DFT results

S2 Se1 Y2 in C2 by PBEsol => hole mass (harmonic mean over directions) 0.449 m_e, energy relative to the Immm order 15.59 meV/atom